r²SCAN gives ScInAl in P-6m2 (remark: metallic, and in good metals electrons carry most of the heat) a bulk modulus divided by modulus of rigidity of 1.60, a longitudinal sound velocity of 5.37 km/s, a shear-wave speed c_s of 3.14 km/s, a Debye sound velocity v_D of 3.48 km/s, a Debye temperature θ_D of 379 K and a minimum lattice contribution to the thermal conductivity of 0.87 W/mK.
r2SCAN+rVV10 predicts that Zn3Ta2O8 in C2/c has a formation energy per atom of -2.5 eV per atom.
HSE06 gives a cadmium atom occupying a gallium lattice site neighboring a gallium-site vacancy in wurtzite GaN in #186 (remark: Cd_Ga–v_Ga(+1) can rearrange into a lower defect; the host may rearrange around Cd_Ga–v_Ga(+1); Cd_Ga–v_Ga(0) can rearrange into a lower defect; the host may rearrange around Cd_Ga–v_Ga(0); Cd_Ga–v_Ga can rearrange into a lower defect) a charge-state transition level (+1/0) referenced to the VBM of 1.05 eV and a donor ionization energy (+1/0) of 2.15 eV.
r²SCAN predicts that Ni3RhAs8 in P2/m has a number of 3d electrons per nickel atom in filled states of 8.7, a normalized first moment of the occupied Ni 3d projected density of states about E_F of -2.86 eV, a number of 4d electrons per rhodium atom in filled states of 8.2, a normalized first moment of the occupied Rh 4d projected density of states about E_F of -3.15 eV, a number of 4s electrons per arsenic atom in filled states of 1.7 and a normalized first moment of the occupied As 4s projected density of states about E_F of -11.23 eV.